Calculated properties

compound & space group & method & result \\
\hline
Al5InSb5As & Pm, monoclinic & GGA-PBEsol & cell volume V (Z = 1) 348.7 Å³ \\
SrCl2 & Pnnm & PET-OMAD-S (machine-learned potential) & cell volume V (Z = 2) 195.0 Å³; volume per atom 32.51 Å³ \\
ZrThB4 & P6/mmm, hexagonal & GGA-PBEsol & cell volume V 69.36 Å³; number of atoms in the cell 6; volume per atom 11.56 Å³ \\
MnPO4 (manganic phosphate) & Cmcm, orthorhombic & GGA-PBE & cell volume V 269.3 Å³; number of atoms in the cell 24 \\
Al2Ga4AsSb5 & Cm, monoclinic & GGA-PBEsol & cell volume V (Z = 2) 666.9 Å³; volume per atom 27.79 Å³ \\
Zn4RhSc & F-43m, cubic & AM05 & cell volume V (Z = 4) 339.3 Å³; volume per atom 14.14 Å³ \\
Hg2STe & Pmc21, orthorhombic & r²SCAN & cell volume V 245.0 Å³; number of formula units Z 2 \\
V4Ba3O13 & C2/c, monoclinic & HSE & cell volume V (80 atoms) 1371 Å³; volume per atom 17.14 Å³ \\